Simulation summary

| formula | symmetry | functional | result |
|---|---|---|---|
| C$_{15}$H$_{13}$NO | #9 | hybrid DFT (HSE06) | calculated least direct gap 3.94 eV; calculated band gap with spin-orbit coupling 3.63 eV |
| Ce$_{2}$Sc$_{2}$Si$_{2}$C | #139 | DFT (r2SCAN) | states at the Fermi level 0.36 per eV per atom |